Computed values

1. Zn3Ga3Al (R-3, No. 148): r2SCAN imaginary part of the dielectric constant due to interband transitions at 0.5 eV 259, imaginary part of the dielectric constant due to interband transitions at 0.75 eV 103, imaginary part of the dielectric constant due to interband transitions at 1 eV 52, imaginary part of the dielectric constant due to interband transitions at 1.25 eV 38, imaginary part of the dielectric constant due to interband transitions at 1.5 eV 36, imaginary part of the dielectric constant due to interband transitions at 2 eV 23